DFT results

formula & space group & theory & remark & result \\
\hline
orthorhombic N12Ni11PbZr36 & Pmm2, no. 25 & DFT-r2SCAN & - & unit cell volume (Z = 1) 983.4 Å³; volume per atom 16.39 Å³ \\
orthorhombic Al3Ga2Zn3 & Immm, no. 71 & DFT-r2SCAN & - & unit cell volume (Z = 2) 252.6 Å³ \\
LaPd2Al3 & C2/m & DFT-r2SCAN & - & unit cell volume 686.9 Å³; number of formula units Z 6 \\
PbTaNbV2O11 & R3m & SevenNet-l3i5 (machine-learned potential) & - & unit cell volume (hexagonal axes, 48 atoms) 774.3 Å³ \\
MgZrN2 & P3m1 & DFT-r2SCAN & - & unit cell volume (4 atoms) 50.76 Å³; volume per atom 12.69 Å³ \\
tetragonal Cs2Hg2I4Sn & I4/mmm, no. 139 & r²SCAN+rVV10 & - & unit cell volume 729.7 Å³; number of atoms in the cell 18; volume per atom 40.54 Å³ \\
orthorhombic BrIn2P & Pmn2_1, no. 31 & PET-OMAD-S (machine-learned potential) & - & unit cell volume (Z = 2) 211.2 Å³ \\
orthorhombic Mn2NiPt & Pmmm, no. 47 & DFT (LDA) & doubtful & unit cell volume (Z = 1) 45.60 Å³; volume per atom 11.40 Å³ \\
MgCd3O4 & P-43m & RPBE & - & unit cell volume (8 atoms) 128.8 Å³; volume per atom 16.11 Å³ \\
rhombohedral Ag3AsSe3 & R3c, no. 161 & DFT-r2SCAN & - & unit cell volume (hexagonal axes, Z = 6) 1006 Å³ \\
InY6Li & P-6m2 & DFT-PBEsol & - & unit cell volume (Z = 1) 223.5 Å³; volume per atom 27.94 Å³ \\
tetragonal Al6Co2Pt & P4/mmm, no. 123 & EAM (force field) & - & unit cell volume 153.8 Å³; number of formula units Z 1 \\
tetragonal GaRhV & I4mm, no. 107 & DFT-PBEsol & - & unit cell volume 80.25 Å³; number of atoms in the cell 6; volume per atom 13.37 Å³ \\
GeAs2Te4 & R-3m & r²SCAN+rVV10 & - & unit cell volume (hexagonal axes) 577.3 Å³; number of formula units Z 3; volume per atom 27.49 Å³ \\
orthorhombic AsBiK2Li4 & Pmm2, no. 25 & r²SCAN+SOC & - & unit cell volume 209.6 Å³; number of atoms in the cell 8 \\
monoclinic S2Sb & C2/m, no. 12 & PET-MAD-S 1.6+D3(BJ) (machine-learned potential) & - & unit cell volume 297.9 Å³; number of atoms in the cell 12; volume per atom 24.83 Å³ \\
cubic Mg2TlZn & F-43m, no. 216 & DFT-PBE & - & unit cell volume (16 atoms) 359.0 Å³; volume per atom 22.44 Å³ \\
orthorhombic Cd2HgSSe2 & Cmc2_1, no. 36 & DFT-r2SCAN & - & unit cell volume 669.2 Å³; number of formula units Z 4; volume per atom 27.88 Å³ \\
HfReS2Te2 & Imm2 & PET-MAD-S 1.6 (machine-learned potential) & - & unit cell volume (Z = 4) 590.2 Å³; volume per atom 24.59 Å³ \\
2H-tungsten(IV) selenide & - & SevenNet-l3i5+D3(BJ) (machine-learned potential) & - & unit cell volume 119.9 Å³; number of formula units Z 2 \\
orthorhombic BGa3In2N6 & Pmm2, no. 25 & DFT-r2SCAN & - & unit cell volume (Z = 1) 139.0 Å³; volume per atom 11.59 Å³ \\
tetragonal CuF6NiTl2 & P4/mbm, no. 127 & r²SCAN+rVV10 & - & unit cell volume 271.8 Å³; number of atoms in the cell 20 \\
tetragonal Cu3S2 & P-4m2, no. 115 & DFT-r2SCAN & - & unit cell volume 155.6 Å³; number of formula units Z 2 \\
monoclinic OS5W2 & C2/m, no. 12 & PET-MAD-S 1.6 (machine-learned potential) & doubtful: it relaxed to a cell whose proportions differ from the given one's by over 8% & unit cell volume (Z = 2) 408.6 Å³; volume per atom 25.54 Å³ \\
tetragonal O4RhTa & I4_1md, no. 109 & r²SCAN+rVV10 & - & unit cell volume (Z = 4) 267.4 Å³ \\
trigonal PbSSeZn & P3m1, no. 156 & DFT-r2SCAN & - & unit cell volume (Z = 1) 102.1 Å³ \\
rocksalt lanthanum monoarsenide & Fm-3m, no. 225 & DFT (LDA) & - & unit cell volume (8 atoms) 223.2 Å³; volume per atom 27.90 Å³ \\
Sc2BiSbTe6 & Cm & PET-OMat-S+D3(BJ) (machine-learned potential) & - & unit cell volume 605.2 Å³; number of formula units Z 2; volume per atom 30.26 Å³ \\
rhombohedral Ge2Mo3V3 & R32, no. 155 & AM05 & - & unit cell volume (hexagonal axes, 24 atoms) 333.6 Å³ \\
triclinic Al3N5Sr3 & P-1, no. 2 & DFT-HSE06 & - & unit cell volume (22 atoms) 320.5 Å³ \\
beta-ruthenium tetraphosphide & P-1, no. 2 & vdW-DF2 & - & unit cell volume (Z = 3) 258.8 Å³ \\
trigonal Cd2HgSe4Zn & P3m1, no. 156 & Stillinger-Weber (force field) & - & unit cell volume 211.4 Å³; number of formula units Z 1; volume per atom 26.42 Å³ \\